## fluorite-type PtSn2 (space group Fm-3m)
optB86b-vdW results
unit cell volume (Z = 4): 275.7 Å³

## SnSi2CGe2 (space group Imm2, No. 44)
PET-OMAD-S (machine-learned potential) results
cell volume (Z = 2): 227.3 Å³

## Sn3Se2Te (space group Immm)
PET-OMAD-S (machine-learned potential) results
volume of the unit cell (12 atoms): 334.8 Å³
volume per atom: 27.90 Å³

## Pt4ZrMg3 (space group Pmma, No. 51)
r2SCAN results
unit cell volume (16 atoms): 262.2 Å³

## Ru4SiGe (space group P-6m2)
PBE results
conventional cell volume: 83.09 Å³
number of formula units Z: 1

## Cd3MgO4 (space group Pm, No. 6)
WC results
volume of the unit cell: 121.7 Å³
number of formula units Z: 1
volume per atom: 15.21 Å³

## Zn3AuIr2 (space group P2/m, No. 10)
PET-OMAD-S (machine-learned potential) results
volume of the conventional unit cell (6 atoms): 83.18 Å³

## In4NSb3 (space group R3m, No. 160)
MACE-MPA-0 (machine-learned potential) results
unit cell volume (hexagonal axes, 24 atoms): 734.4 Å³

## Ac2SbTe (space group R-3m, No. 166)
r2SCAN results
cell volume (hexagonal axes): 463.2 Å³
number of atoms in the cell: 12
volume per atom: 38.60 Å³

## Ga8Te3Se5 (space group P3m1, No. 156)
rev-vdW-DF2 results
volume of the conventional unit cell: 434.3 Å³
number of atoms in the cell: 16

## mu-Co7Nb6 (space group R-3m, No. 166)
r2SCAN results
unit cell volume (hexagonal axes): 542.2 Å³
number of atoms in the cell: 39
volume per atom: 13.90 Å³

## Al3CuY2 (space group P3m1, No. 156)
PBEsol results
cell volume (6 atoms): 120.3 Å³

## rock-salt SrO (space group Fm-3m)
PBEsol results
unit cell volume (8 atoms): 134.5 Å³

## Pt7Fe2 (space group P-31m, No. 162)
PBEsol results
conventional cell volume: 129.8 Å³
number of formula units Z: 1

## polar orthorhombic zirconia
MACE-MPA-0 (machine-learned potential) results
unit cell volume: 141.8 Å³
number of formula units Z: 4

## Co7Rh (space group C2/m, No. 12)
PET-OMat-S (machine-learned potential) results
unit cell volume (16 atoms): 182.4 Å³
volume per atom: 11.40 Å³

## BaCs2Br4 (space group I-42d, No. 122)
PBE results
unit cell volume (28 atoms): 1155 Å³

## Hf4Mn5Fe3 (space group Amm2)
r2SCAN results
volume of the unit cell: 363.6 Å³
number of atoms in the cell: 24
volume per atom: 15.15 Å³

## In2Cu2S3Se (space group C2, No. 5)
PBEsol results
conventional cell volume: 345.0 Å³
number of formula units Z: 2

## Ag4SbTe (space group P4/mmm, No. 123)
r2SCAN results
unit cell volume: 142.9 Å³
number of formula units Z: 1

## Zn2Ag2Cu2Y (space group Imm2, No. 44)
PET-OMat-S (machine-learned potential) results
cell volume: 234.5 Å³
number of formula units Z: 2
volume per atom: 16.75 Å³

## vacancy-ordered double perovskite rubidium hafnium chloride
r2SCAN+rVV10 results
unit cell volume: 1008 Å³
number of formula units Z: 4

## NaCoF3 (space group Pnma)
r2SCAN+U results
volume of the conventional unit cell (20 atoms): 234.2 Å³
volume per atom: 11.71 Å³

## GaZr4O2S (space group P-6m2, No. 187)
r2SCAN results
cell volume V: 122.1 Å³
number of formula units Z: 1